First-principles data

Task: estimate the r²SCAN+rVV10 result for K2Li2TeSe (space group P4mm).
Answer: energy above the convex hull 15 meV/atom, cohesive energy of the solid 3.04 eV per atom, mass density 3.10 g cm⁻³ and formation energy per atom including spin-orbit coupling -1.319 eV per atom

Task: estimate the DFT (r2SCAN) result for BaYOsO6 (space group P312).
Answer: energy above the convex hull 89 meV/atom, cohesive energy of the solid 5.80 eV per atom, mass density 5.71 g cm⁻³ and formation energy per atom including spin-orbit coupling -2.320 eV per atom

Q: What does r²SCAN+U give for Ba6Co11Ga2O26 (space group P-3m1)?
A: The energy above the convex hull is 18 meV/atom and the mass density is 6.38 g cm⁻³.

Q: What does r²SCAN+rVV10 give for Na2LiAgI4 (space group Pmn21)?
A: The energy above the convex hull is 71 meV/atom, the cohesive energy of the solid is 2.68 eV per atom, the mass density is 3.66 g cm⁻³ and the formation energy per atom including spin-orbit coupling is -1.059 eV per atom.

Task: estimate the r²SCAN+rVV10 result for C12H15N5O3 (space group P-1).
Answer: energy above the convex hull 178 meV/atom, cohesive energy of the solid 4.82 eV per atom and mass density 1.49 g cm⁻³

Q: What does DFT (r2SCAN) give for HfO2 (space group Pca21)?
A: The energy above the convex hull is 20 meV/atom, the cohesive energy of the solid is 7.80 eV per atom, the mass density is 10.47 g cm⁻³ and the formation energy per atom including spin-orbit coupling is -3.776 eV per atom.
As measured, HfO2 (phase not stated) has a cohesive energy of 7.815 eV per atom (heats of formation) and a formation enthalpy of -271.5 kcal/mol (298 K). As measured, HfO2 (tetragonal, P42/nmc) has a density of 10010 kg/m³.

Task: estimate the DFT (r2SCAN) result for Zn2GaCr3Se8 (space group R-3m).
Answer: energy above the convex hull 34 meV/atom, cohesive energy of the solid 3.41 eV per atom and mass density 5.55 g cm⁻³

Task: estimate the DFT (r2SCAN) result for Ca2HfTiO6 (space group P21/c).
Answer: energy above the convex hull 12 meV/atom, cohesive energy of the solid 6.76 eV per atom, mass density 5.61 g cm⁻³ and formation energy per atom including spin-orbit coupling -3.538 eV per atom

Task: estimate the r²SCAN+rVV10 result for Ba(SCN)Cl·H2O (space group Pnma).
Answer: energy above the convex hull 105 meV/atom, cohesive energy of the solid 4.57 eV per atom and mass density 3.00 g cm⁻³

Task: estimate the DFT (r2SCAN) result for CaAs2O6 (space group P-31m).
Answer: energy above the convex hull 0.0 meV/atom, cohesive energy of the solid 4.70 eV per atom and mass density 4.59 g cm⁻³

Task: estimate the r²SCAN+U result for CsRbNpF6 (space group P-31c).
Answer: energy above the convex hull 51 meV/atom and mass density 4.22 g cm⁻³

Task: estimate the r²SCAN+U result for LuMnF7 (space group P21/m).
Answer: energy above the convex hull 0.0 meV/atom and mass density 5.06 g cm⁻³

Task: estimate the r²SCAN+rVV10 result for CrO3 (space group P21/c).
Answer: energy above the convex hull 78 meV/atom, cohesive energy of the solid 4.70 eV per atom and mass density 2.91 g cm⁻³
As measured, CrO3 (Ama2) has a cohesive energy of 1733.6 kJ/mol (298.15 K, atomisation enthalpy at 298 K) and a density of 2.8 g/cm³.

Task: estimate the r²SCAN+rVV10 result for Cu(C4H4N2)(SCN) (space group P21).
Answer: energy above the convex hull 309 meV/atom, cohesive energy of the solid 4.85 eV per atom and mass density 2.14 g cm⁻³

Q: What does r²SCAN+rVV10 give for AgNpCl6 (space group R-3)?
A: The energy above the convex hull is 7 meV/atom, the cohesive energy of the solid is 3.57 eV per atom, the mass density is 4.41 g cm⁻³ and the formation energy per atom including spin-orbit coupling is -1.573 eV per atom.

Q: What does DFT (r2SCAN) give for RhPSe (space group Pca21)?
A: The energy above the convex hull is 0.0 meV/atom, the cohesive energy of the solid is 4.54 eV per atom and the mass density is 7.13 g cm⁻³.
Experiment gives RhPSe (pyrite-type derivative) a density of 7.26 g/cm³ (298 K, ordered, X-ray density).